First-principles data

[PBEsol] Sc2InGaN4 in Cmmm: unit cell volume = 178.9 Å³, number of atoms in the cell = 16
[r2SCAN] CaMgO2 in R-3m: volume of the unit cell (hexagonal axes) = 137.8 Å³, number of formula units Z = 3
[r2SCAN+D3(BJ)-ATM] C4H12F4O2Se2Sn2 in P-1: cell volume V (Z = 1) = 308.4 Å³, volume per atom = 11.86 Å³
[MACE-MPA-0 (machine-learned potential)] Y2ZrO5 in Cmcm: volume of the unit cell = 515.4 Å³, number of atoms in the cell = 32
[PBEsol] Nb4CuGa in I422: unit cell volume (12 atoms) = 194.2 Å³
[PBEsol] Pt2Cu2Al in R-3m: cell volume V (hexagonal axes, 15 atoms) = 204.2 Å³
[PET-MAD-S 1.6 (machine-learned potential)] InAl2GaAsSb3 in Pm: unit cell volume = 231.2 Å³, number of atoms in the cell = 8
[LDA] TiSnS2Te2 in P-3m1 (remark: doubtful: it relaxed to a cell whose proportions differ from the given one's by over 8%): unit cell volume = 135.4 Å³, number of formula units Z = 1
[r2SCAN] Fe6Al9Ge in P4mm: unit cell volume = 200.8 Å³, number of atoms in the cell = 16
[r2SCAN+rVV10] Ta2BSe2 in P6_3/mmc: cell volume V = 185.3 Å³, number of formula units Z = 2, volume per atom = 18.53 Å³
[SevenNet-0 (machine-learned potential)] matlockite-type BaFI (remark: doubtful: it relaxed to a cell whose proportions differ from the given one's by over 8%): unit cell volume (6 atoms) = 187.7 Å³
[r2SCAN] Ti3NbFe8 in R3m: cell volume V (hexagonal axes) = 480.2 Å³, number of formula units Z = 3
[PET-MAD-S 1.6 (machine-learned potential)] TaNbO5 in Pm: volume of the conventional unit cell = 96.56 Å³, number of formula units Z = 1, volume per atom = 13.79 Å³
[MACE-MPA-0 (machine-learned potential)] Hf6NO in P3: unit cell volume = 414.7 Å³, number of atoms in the cell = 24
[r2SCAN] InAl2P2As in Imm2: unit cell volume (12 atoms) = 274.5 Å³, volume per atom = 22.88 Å³
[SevenNet-l3i5 (machine-learned potential)] Sr2YScAg4Zn4 in C2/m: volume of the conventional unit cell (Z = 2) = 562.6 Å³, volume per atom = 23.44 Å³
[r2SCAN] tetragonal BaTiO3 in P4mm: conventional cell volume = 64.90 Å³, number of formula units Z = 1
[vdW-DF2] InAlGaAs2Sb in Cm: conventional cell volume = 725.0 Å³, number of formula units Z = 4
[r2SCAN+rVV10] BiInTe2 in R-3m: unit cell volume (hexagonal axes) = 396.2 Å³, number of formula units Z = 3
[SevenNet-l3i5 (machine-learned potential)] Cs2AuBiBr6 in P4/mmm: unit cell volume = 384.6 Å³, number of formula units Z = 1
[Stillinger-Weber (force field)] CdS in R3m: conventional cell volume (hexagonal axes, Z = 15) = 744.8 Å³, volume per atom = 24.83 Å³
[GFN1-xTB (tight binding)] Ga2PAs in P-4m2: conventional cell volume = 186.0 Å³, number of formula units Z = 2
[PBEsol] SnSiO4 in P222_1: cell volume V = 213.5 Å³, number of atoms in the cell = 12
[EAM (force field)] WCo2Ni in I4/mmm (remark: doubtful: it relaxed to a cell whose proportions differ from the given one's by over 8%): unit cell volume = 96.67 Å³, number of atoms in the cell = 8